- half-Heusler RuTeZr, temperature: 300: hybrid DFT (HSE06) lattice thermal conductivity (LTC) along the highest-LTC direction, HSE06-BTE, 300 K 21.41 W m-1 K-1, isotopically pure mean κL at 300 K (HSE06, BTE) 23.83 W m-1 K-1, four-phonon scattering rate normalized to the total rate for heat-carrying phonons at 300 K (BTE at the HSE06 level) 4.0 %, thermal-conductivity-weighted median phonon mean free path at 300 K from HSE06 BTE calculations 56.9 nm, κph(300 K) along a from HSE06 Boltzmann transport calculations 21.41 W m-1 K-1, HSE06-BTE κl ∥ b at 300 K 21.41 W m-1 K-1
- AgKO12Te2V2 (space group No. 8): hybrid DFT (HSE06) lattice thermal conductivity (LTC) along the highest-LTC direction, HSE06-BTE, 300 K 2.03 W m-1 K-1